Simulation summary

| Compound | Symmetry | Theory | Result |
|---|---|---|---|
| tetragonal double perovskite Ba2TbTaO6 | - | Boltzmann equation in r2SCAN | share of the lattice thermal conductivity that is tunnelling between modes at 300 K by the Boltzmann equation in r2SCAN 25 %; mean lattice thermal conductivity at 300 K by the Boltzmann equation in r2SCAN 1.84 W/(m K); ratio of the lattice thermal conductivity in r2SCAN at 300 K in the best direction to that in the worst 1.1; lattice thermal conductivity in r2SCAN at 300 K in the worst direction 1.80 W/(m K); mean width of the phonons, as a share of their frequency, in r2SCAN at 300 K 5.5 % |
| tetragonal BaGe2P2 | No. 105 | Boltzmann equation in r2SCAN | share of the lattice thermal conductivity that is tunnelling between modes at 300 K by the Boltzmann equation in r2SCAN 7 %; mean lattice thermal conductivity in r2SCAN at 300 K 2.21 W/(m K); ratio of the best direction's lattice thermal conductivity to the worst's at 300 K by the Boltzmann equation in r2SCAN 1.01; lattice thermal conductivity in its worst direction at 300 K by the Boltzmann equation in r2SCAN 2.20 W/(m K); mean width of the phonons, as a share of their frequency, at 300 K by the Boltzmann equation in r2SCAN 1.8 % |
| orthorhombic NaBaBr3 | No. 63 | r²SCAN | share of the lattice thermal conductivity that is tunnelling between modes at 300 K by the Boltzmann equation in r2SCAN 22 %; ratio of the best direction's lattice thermal conductivity to the worst's at 300 K by the Boltzmann equation in r2SCAN 1.70; lattice thermal conductivity in its worst direction at 300 K by the Boltzmann equation in r2SCAN 0.45 W/(m K); mean width of the phonons, as a share of their frequency, at 300 K by the Boltzmann equation in r2SCAN 7.0 %; lattice thermal conductivity in its best direction at 300 K by the Boltzmann equation in r2SCAN 0.76 W/(m K); free path beyond which half of the heat is carried at 300 K by the Boltzmann equation in r2SCAN 5.2 nm |